DFT results

According to the study of doping limits (r2SCAN, against HSE06's band edges), SrCuSF (P4/nmm) has an n-type doping limit below the conduction band minimum of 1.86 eV and a lowest Fermi level attainable by p-type doping, referenced to the VBM of -0.63 eV. According to PBEsol, Pb2CoNbO6 (Fm-3m) has a formation enthalpy of -1.71 eV/atom. At the r2SCAN level, Sr2RuIrSi2 (P-4m2) shows a real permittivity ε′ at 633 nm of 0.50 and an imaginary part of the dielectric constant at a wavelength of 633 nm of 9.2. According to rev-vdW-DF2, Y3RuZn2 (P4/mmm) has an electronic density of states near the Fermi level (within about 0.2 eV) of 0.811 states/eV per atom. At the PBEsol level, Bi2ScAlO6 (R-3) shows a zero-frequency electronic refractive index (directional average) of 2.547 and an optical birefringence (extraordinary minus ordinary) of -0.174. At the r2SCAN+SOC level, ZnPd2Cu (Fm-3m) ((110)-plane biaxial strain: -0.8%) shows an electronic density of states near the Fermi level (within about 0.2 eV) of 0.163 states/eV per atom, an average Fermi velocity of 10.12 10⁵ m/s, an energy relative to the unstrained structure of 1.624 meV atom⁻¹ and an average in-plane stress (tensile positive) of -2.438 GPa. At the r2SCAN level, HfPdZn (Cmcm) (remark: metallic, and in good metals electrons carry most of the heat) shows a K/μ of 2.84, a longitudinal wave speed cL of 4.41 km/s, a transverse wave speed cT of 2.16 km/s, a Debye velocity of 2.42 km/s, a ΘD of 281 K and a κL,min of 0.74 W/mK. At the r2SCAN0 level, PdCrO2 (R-3m) shows a shear modulus (isotropic average) of 84.0 GPa, a Young's modulus (isotropic average) of 222 GPa, a polycrystalline Poisson's ratio ν of 0.320, an elastic tensor component C11 of 292 GPa, an elastic tensor component C12 of 109 GPa and an elastic tensor component C13 of 136 GPa. At the r2SCAN level, Sc4GaTe2Se (P2/m) shows a lightness in the CIE L*a*b* color space of 65, a CIELAB a* of 3, a CIE 1976 b* coordinate of 1 and a C* value in CIELAB color space of 4. According to PET-OMAD-S (machine-learned potential), ordered ZnP0.5Sb1.5 (Cmc2_1) has a mean atomic volume of 26.8 Å³/atom. At the r2SCAN+SOC level, Cu6MnTaSe8 (F-43m) shows a magnetocrystalline anisotropy coefficient of 0.0071 MJ/m³ and a magnetocrystalline anisotropy energy of 0.016 meV per magnetic atom. At the r2SCAN level, Nb2VC2 (C2/m) shows an electron-phonon interaction constant λel-ph of 0.37, a partial λ of the lowest three phonon branches relative to λ_tot of 19 %, a superconducting transition temperature of 0.28 K, an anisotropic superconducting transition temperature of 0.31 K, a Tc (McMillan) of 0.33 K and an Allen–Dynes Tc of 0.33 K.